Q: What does DFT-HSE06 give for the point defect Cl_O in BaRu₂O₆ in P3̄1m, No. 162 (16.7% Cl) (remark: doubtful: the average over energy may be far from the value at the Fermi level itself, and can even change the other way)?
A: The DOS within ~0.4 eV of EF is 0.285 states/eV per atom.